First-principles data

According to r2SCAN with HSE06 band edges, the Sr3W–amorphous HfO2 interface (remark: a learned potential made the glass; doubtful) has a barrier height Φ_Bp of 4.584 eV.

At the r2SCAN with hybrid band edges level, the amorphous SmTaO4/4H-SiC interface (remark: a learned potential made the glass; 4f levels left out) shows a ΔE_v (4H-SiC relative to SmTaO4) of 2.264 eV.